Simulation summary

AgCuHgSnS4 (I-4) | DFT-r2SCAN | bulk modulus B: 64 GPa
CrTiF6 (P-1) | r2SCAN+U | bulk modulus B: 32 GPa
CoNiIr4Si4 (P-3m1), 1 + 1 superlattice | DFT-HSE06 | bulk modulus B: 245 GPa
CoPS (cobalt phosphosulfide) (Pmn2_1) | DFT-r2SCAN | bulk modulus B: 158 GPa
Sr3Ga2 (C2/m) | r2SCAN+rVV10 | bulk modulus B: 24 GPa
La3Ga3Al2SnO14 (P321) | DFT-r2SCAN | bulk modulus B: 139 GPa
PtPd (Pmmn) | DFT-PBEsol | bulk modulus B: 248 GPa
MnRh4Zn2Ge (P4/mmm) | DFT-r2SCAN | bulk modulus B: 197 GPa
Sn3Pb2Si3 (P3m1) | MACE-MPA-0 (machine-learned potential) | bulk modulus B: 48 GPa
Al4GaAs5 (Imm2) | PET-OMat-S (machine-learned potential) | bulk modulus B: 65 GPa
NH4FeBP2O8(OH) (P2_1/c) | r2SCAN+U | bulk modulus B: 45 GPa
Ho4Ir7Ge6 (Im-3m) | DFT-r2SCAN | bulk modulus B: 177 GPa
Fe2Ti2O7 (C2/m) | r2SCAN+U | bulk modulus B: 155 GPa
KRbLaBiSe4 (P2/m) | PET-MAD-S 1.6 (machine-learned potential) | bulk modulus B: 33 GPa
Y3NiPdCuAl3 (P-6) | DFT-r2SCAN | bulk modulus B: 95 GPa
KIrS2 (P-3m1) | DFT-PBEsol | bulk modulus B: 78 GPa
Ti2OsO6 (Pmma) | DFT-r2SCAN | bulk modulus B: 239 GPa
FrLuS2 (R-3m) | HISS | bulk modulus B: 48 GPa
PdFe6 (C2/m) | PET-OMat-S (machine-learned potential) | bulk modulus B: 156 GPa
Sr5CaO6 (C2/m) | DFT-r2SCAN | bulk modulus B: 96 GPa
NiPt6Al2 (Fmmm) | DFT-r2SCAN | bulk modulus B: 233 GPa
Sc8ThN9 (P-3m1) | DFT-r2SCAN | bulk modulus B: 203 GPa
Ac4N2Te2S (C2/m) | r2SCAN+rVV10 | bulk modulus B: 53 GPa
CaZr(BO3)2 (calcium zirconium borate) (R-3) | DFT-r2SCAN | bulk modulus B: 123 GPa
Mg4BeSi5F30 (P1) | DFT-r2SCAN | bulk modulus B: 27 GPa
Fe3Co7 (P4/mmm) | DFT-r2SCAN | bulk modulus B: 204 GPa
ZrIrAuIn (F-43m) | DFT-HSE06 | bulk modulus B: 170 GPa
Ru2NbGe (I4/mmm) | DFT-r2SCAN | bulk modulus B: 251 GPa
Nb6W5Mo (Immm) | DFT-r2SCAN | bulk modulus B: 241 GPa
Au7Al16As (Fm-3m) | DFT-r2SCAN | bulk modulus B: 113 GPa
CsNaCdSe2 (I-4m2) | PET-OMAD-S (machine-learned potential) | bulk modulus B: 21 GPa
NaLiSe (P4/nmm) | DFT-PBEsol | bulk modulus B: 32 GPa